DFT results

According to HSE06, K2NiF4-type CaNdAlO<sub>4</sub> (space group I4mm) (remark: 4f moments left out) has a magnetic moment of 0.00 μB/formula unit. At the r²SCAN level, Al<sub>2</sub>Ge (space group I4/mmm) shows a magnetic moment of 0.00 μB/formula unit. According to r²SCAN+U, Rb<sub>3</sub>Mn<sub>2</sub>Cl<sub>8</sub> (space group Amm2) (remark: the magnetic order is undecided) has a magnetic moment of 9.00 μB/formula unit. According to r²SCAN+rVV10, In<sub>2</sub>GeSe<sub>2</sub> (space group P-3m1) has a magnetic moment of 0.00 μB/formula unit. At the r²SCAN level, Zr<sub>3</sub>Hg<sub>2</sub>C<sub>2</sub> (space group R-3m) shows a magnetic moment of 0.00 μB/formula unit. At the r²SCAN level, K<sub>2</sub>C<sub>2</sub> (space group I4<sub>1</sub>/acd) shows a magnetic moment of 0.00 μB/formula unit. According to r²SCAN+rVV10, IrWTe4 (space group Pmn21) (remark: the magnetic order is undecided) has a magnetic moment of 0.00 μB/formula unit. According to r²SCAN+U, TiVO<sub>4</sub> (space group P2/c) has a magnetic moment of 1.00 μB/formula unit. According to r²SCAN+rVV10, Rb<sub>2</sub>CrS<sub>2</sub> (space group Immm) has a magnetic moment of 0.00 μB/formula unit. According to r²SCAN, cubic Laves phase YbNi<sub>2</sub> has a magnetic moment of 0.00 μB/formula unit. At the r²SCAN level, CrAl<sub>6</sub> (space group Cmcm) shows a magnetic moment of 0.00 μB/formula unit. According to HSE06+D3, ScSn2SbS6 (space group P21/c) has a magnetic moment of 0.00 μB/formula unit. According to r²SCAN, ThCo<sub>2</sub>Ge<sub>2</sub> (space group P4/nmm) (remark: other calculations of this phase find no net moment) has a magnetic moment of 0.61 μB/formula unit. At the PBEsol level, HfCrAu6 (space group P4/mmm) (remark: not the ground state) shows a magnetic moment of 4.69 μB/formula unit. According to PBEsol, Ti<sub>3</sub>Mo (space group Fm-3m) has a magnetic moment of 1.92 μB/formula unit. At the r²SCAN level, Co<sub>2</sub>IrGe<sub>3</sub>As<sub>3</sub> (space group Pc) (remark: the magnetic order is undecided) shows a magnetic moment of 0.00 μB/formula unit. According to HSE06, FeCo<sub>3</sub>Pd<sub>3</sub> (space group Imm2) (remark: another spin order may be lower) has a magnetic moment of 10.22 μB/formula unit. At the PBE level, CaMnPt6Al3 (space group P63/mmc) shows a magnetic moment of 0.00 μB/formula unit. According to r²SCAN+U+rVV10, CoInF<sub>7</sub> (space group C2/c) (remark: the magnetic order is undecided) has a magnetic moment of 1.00 μB/formula unit. According to r²SCAN, CsBaOs<sub>4</sub>P<sub>4</sub> (space group P4/mmm) has a magnetic moment of 0.00 μB/formula unit. At the PBE level, FeO (space group P4<sub>2</sub>/mmc) (remark: not the ground state) shows a magnetic moment of 2.09 μB/formula unit. At the r²SCAN level, Ti<sub>8</sub>Os<sub>4</sub>Ir<sub>8</sub>Ge<sub>3</sub>Si<sub>5</sub> (space group R3m) shows a magnetic moment of 0.00 μB/formula unit. According to r²SCAN+U, CaAc3Mn4O12 (space group Amm2) has a magnetic moment of 15.0 μB/formula unit. According to r²SCAN+rVV10, CaPdSn2O6 (space group Cmmm) has a magnetic moment of 0.00 μB/formula unit. According to r²SCAN+D4, TeICl (space group P2<sub>1</sub>/m) has a magnetic moment of 0.00 μB/formula unit. At the PBE+D3 level, Fe<sub>2</sub>GeO<sub>4</sub> (space group Fd-3m) (remark: D3 may have made this false; in its own antiferromagnetic order) shows a magnetic moment of 0.00 μB/formula unit. According to PBE, NiAs-type MnSb (space group P63/mmc) has a magnetic moment of 3.18 μB/formula unit. At the PBEsol level, TiWCoAl<sub>3</sub> (space group Amm2) shows a magnetic moment of 0.38 μB/formula unit. According to r²SCAN+U, MnNbO<sub>4</sub> (space group Pm) has a magnetic moment of 0.00 μB/formula unit. At the TM level, clinopyroxene CaFeGe<sub>2</sub>O<sub>6</sub> (remark: other calculations of this phase find no net moment) shows a magnetic moment of 4.01 μB/formula unit. According to r²SCAN, YPd4Ga3 (space group P63/mmc) has a magnetic moment of 0.00 μB/formula unit. According to r²SCAN, Tl<sub>8</sub>B<sub>2</sub>Se<sub>6</sub>BrCl (space group R3m) has a magnetic moment of 0.00 μB/formula unit.